According to r2SCAN, Sr$_{3}$Pt$_{4}$As$_{4}$ in No. 47 has a ρλ along the worst axis of 35.4 ×10⁻¹⁶ Ω m².
According to r2SCAN, Hf$_{4}$SnS$_{8}$ in No. 166 has a ρλ along the worst axis of 881 ×10⁻¹⁶ Ω m².
At the r2SCAN level, Pd6Al in R-3m shows a ρλ along the worst axis of 12.7 ×10⁻¹⁶ Ω m².
According to r2SCAN, Sc3CoSi2 in Pnma has a ρλ along the worst axis of 61.8 ×10⁻¹⁶ Ω m² and a current spin polarization of -17 %.
According to r2SCAN, Ba$_{3}$Ir$_{2}$Si$_{4}$ in No. 12 has a ρλ along the worst axis of 50.4 ×10⁻¹⁶ Ω m².
At the r2SCAN level, Ca3CuIn3Si2 in P-62m shows a ρλ along the worst axis of 40.1 ×10⁻¹⁶ Ω m².
According to r2SCAN, SrAu$_{5}$Ge$_{2}$ in No. 71 has a ρλ along the worst axis of 20.0 ×10⁻¹⁶ Ω m².
According to r2SCAN, Y4RhPt3 in Pmm2 has a ρλ along the worst axis of 29.2 ×10⁻¹⁶ Ω m².
At the r2SCAN level, LaPtAlGe$_{2}$ in No. 107 shows a ρλ along the worst axis of 21.6 ×10⁻¹⁶ Ω m².
According to r2SCAN, CaAg$_{2}$Zn$_{2}$ in No. 139 has a ρλ along the worst axis of 13.8 ×10⁻¹⁶ Ω m².
According to r2SCAN, Y$_{2}$Mn$_{5}$Co$_{12}$ in No. 166 has a ρλ along the worst axis of 26.5 ×10⁻¹⁶ Ω m² and a current spin polarization of 81 %.
At the r2SCAN level, Ni3S in C2 shows a ρλ along the worst axis of 21.8 ×10⁻¹⁶ Ω m² and a current spin polarization of 23 %.